Formula  Symmetry  Functional  Remark  Result
trigonal Y₄GaAlAs₆  P3m1, No. 156  MACE-MPA-0 (machine-learned potential)  -  conventional cell volume 367.5 Å³; number of formula units Z 1
orthorhombic Sr₂SnTiO₆  Pmm2, No. 25  rigid-ion Morse (force field)  doubtful  conventional cell volume (Z = 1) 127.8 Å³